Computed values

Na2SbF5 [P2_12_12_1, #19] by r²SCAN → stiffness coefficient c11 43.3 GPa, stiffness coefficient c12 18.2 GPa, stiffness coefficient c13 9.0 GPa, stiffness coefficient c22 39.4 GPa, stiffness coefficient c23 12.5 GPa, stiffness coefficient c33 32.7 GPa
K2PdH3Cl [Amm2, #38] by r²SCAN → strong optical absorption onset E_onset at 10 μm⁻¹ 2.874 eV, 589 nm reflectivity 11.19 %, refractive index at 589 nm 2.005, extinction coefficient κ (λ = 589 nm) 0.000, extinction coefficient κ (λ = 193 nm) 0.763